First-principles data

Zr2InN (P63/mmc), dilute Cu solute | DFT (r2SCAN) (remark: it replaces In; with a chemical potential of -0.57 eV for the replaced atom) | heat of solution ΔH_sol from the pure element: 0.68 eV
barium indium molybdenum oxide Ba2InMoO6 (I4/mmm) | r2SCAN+U | largest magnetic moment from the spin density integrated over an atomic sphere: 0.52 μ_B
intermetallic MgAg6In2 (P42/mnm) | DFT (r2SCAN) | orbital-resolved DOS at E_F for Ag 4d (eV⁻¹ per Ag atom): 0.044 | orbital-resolved DOS at E_F for In 5s (eV⁻¹ per In atom): 0.086 | orbital-resolved DOS at E_F for In 5p (eV⁻¹ per In atom): 0.56
silver indium tin sulfide AgInSnS4 (Imma) | DFT (r2SCAN) | atomic volume: 22.6 Å^3/atom
C20H42S2 (P-1) | r2SCAN+rVV10 | atomic volume: 7.6 Å^3/atom
niobium dioxide fluoride (NbO2F) (Cc) | rVV10 (remark: without LO-TO splitting) | ω_max(Γ): 950 cm-1
intermetallic MgHfZnGa (Pmmm) | DFT (r2SCAN) | absolute value of the nuclear quadrupole coupling constant of hafnium: 577 MHz | highest nuclear quadrupole resonance frequency of hafnium: 121 MHz | principal component of the electric field gradient at the zinc site: 5.21 ×10²¹ V/m² | Zn quadrupolar asymmetry parameter η_Q: 0.60 | absolute value of the nuclear quadrupole coupling constant of zinc: 15.4 MHz | highest nuclear quadrupole resonance frequency of zinc: 4.34 MHz
thallium lanthanum indium oxide TlLa2InO6 (P21/c) | DFT (r2SCAN) | atomic volume: 14.6 Å^3/atom
europium zirconium sulfide Eu5Zr3S12 (P-62m) | DFT (r2SCAN) | plasma frequency: 0.37 eV | rms Fermi velocity ⟨v_F²⟩^(1/2): 0.37 ×10⁵ m/s | product of resistivity and mean free path: 148 ×10⁻¹⁶ Ω m² | ω_p,min: 0.31 eV | largest principal plasma frequency: 0.48 eV | ρλ product along the best axis: 90.7 ×10⁻¹⁶ Ω m²
magnesium cadmium oxide MgCd2O3 (Cmc21) | DFT (r2SCAN) | effective mass of holes in the a direction: 2.1 m₀ | effective mass of holes in the b direction: 2.2 m₀ | m_h* (∥ c): 4.5 m₀
NaAgHgCl4 (Imma) | DFT (r2SCAN) | r2SCAN gap without SOC: 1.35 eV
lanthanum ruthenium arsenide LaRu2As2 (I4/mmm) | DFT (r2SCAN) | atomic volume: 19.1 Å^3/atom